| Compound | Space group | Method | Remark | Result |
|---|---|---|---|---|
| monoclinic B3Ca5FO9 | Cm | DFT (PBEsol) | - | conventional cell volume (36 atoms) 446.8 Å³; volume per atom 12.41 Å³ |
| orthorhombic Cs2Pd3Se4 | Fmmm | r2SCAN meta-GGA | - | cell volume (Z = 4) 1064 Å³ |
| triclinic NpO2(NO3)2·3H2O | P-1 | r2SCAN+rVV10 | - | unit cell volume 412.4 Å³; number of atoms in the cell 40 |
| cubic IrSn2 | Fm-3m | mBEEF | - | unit cell volume 252.2 Å³; number of formula units Z 4 |
| tetragonal As4GeHg2Si | I-42m | r2SCAN meta-GGA | - | unit-cell volume (16 atoms) 398.7 Å³ |
| orthorhombic Ca3Ge2O8Sr | Amm2 | DFT (PBEsol) | doubtful: it relaxed to a cell whose proportions differ from the given one's by over 8% | cell volume 335.4 Å³; number of formula units Z 2 |
| orthorhombic GeTe | - | rev-vdW-DF2 | - | unit cell volume 216.2 Å³; number of atoms in the cell 8 |
| trigonal Ni3PdPt2 | P3m1 | EAM (force field) | - | unit cell volume (6 atoms) 78.38 Å³; volume per atom 13.06 Å³ |